Calculated properties

crystal  symmetry  theory  magnetic moment [μB/formula unit]
monoclinic NpCu2Tl2S4  C2/m  r2SCAN  3.00